First-principles data

Calculations on C14H14CoN8O2 in P21/c with r²SCAN+rVV10 yield a quadrupole coupling size (O) of 11.4 MHz and a highest NQR line (O) of 3.36 MHz.
Calculations on Ga1 Ge4 La2 Ni3 in P-4m2 with r2SCAN yield a quadrupole coupling size (Ga) of 18.7 MHz and a highest NQR line (Ga) of 9.34 MHz.
With r²SCAN+rVV10, we obtain for Ac1 Ca1 Cl6 K1 in P-31c a quadrupole coupling size (Ca) of 0.421 MHz, a highest NQR line (Ca) of 0.090 MHz, a field gradient Vzz (Ac) of 14.7 ×10²¹ V/m², a field gradient's asymmetry (Ac) of 0.00, a field gradient Vzz (Cl) of -2.83 ×10²¹ V/m² and a field gradient's asymmetry (Cl) of 0.19.
Calculations on Cu2 In1 Se4 V1 in Ama2 with r2SCAN yield a quadrupole coupling size (V) of 1.45 MHz and a highest NQR line (V) of 0.285 MHz.